First-principles data

r²SCAN predicts that the beryllium indium aluminum selenide BeInAlSe4 in No. 82 has a cell volume V of 339.7 Å³, a number of atoms in the cell of 14 and a volume per atom of 24.27 Å³.